DFT results

alpha-Sr2VO4 in I4/mmm | DFT (PBEsol) (remark: doubtful: differences from other cells or methods may come from unequal k-meshes, smearings or other settings; other calculations of this phase find no net moment) | magnetic moment 0.78 μB/formula unit
Ba₂CaGa in Cmmm, No. 65 | DFT (r2SCAN) | magnetic moment 0.45 μB/formula unit
AgCl₆FeRb₂ in P3̄m1, No. 164 | r2SCAN+U+rVV10 | magnetic moment 0.00 μB/formula unit
C₄HfTa₃ in Cmmm, No. 65 | DFT (r2SCAN) | magnetic moment 0.00 μB/formula unit
Cs2CuGaAs2 in P42/m | r2SCAN+rVV10 | magnetic moment 0.00 μB/formula unit
AsBa₃I₃ in Pm3̄m, No. 221 | DFT (r2SCAN) | magnetic moment 0.00 μB/formula unit
KSrTe₄ in P4/nbm, No. 125 | DFT (r2SCAN) | magnetic moment 0.00 μB/formula unit
GeSnTe₂ in P2₁/m, No. 11 | r2SCAN+rVV10 | magnetic moment 0.00 μB/formula unit
Se₉Sn₄ in P3̄m1, No. 164 | r2SCAN+rVV10 (remark: the magnetic order is undecided) | magnetic moment 0.00 μB/formula unit
NaSb₃Zn₄ in P4/mmm, No. 123 | DFT (PBE) | magnetic moment 0.00 μB/formula unit
GeTi₅ in P6₃/mmc, No. 194 | DFT (r2SCAN) (remark: the magnetic order is undecided) | magnetic moment 0.00 μB/formula unit
Ga₂Ni₂Y in I4/mmm, No. 139 | r2SCAN+rVV10 (remark: the magnetic order is undecided) | magnetic moment 0.00 μB/formula unit